Simulation summary

- tetragonal FeGa2 in No. 122: r²SCAN unit cell volume (12 atoms) 169.2 Å³
- monoclinic ZrSnSe2Te2 in No. 10: PBE+D3(BJ) unit cell volume (Z = 1) 171.8 Å³, volume per atom 28.64 Å³